* Pu6AgRb5Cl36 [R3]: r²SCAN+U unit cell volume (hexagonal axes) 4870 Å³, number of atoms in the cell 144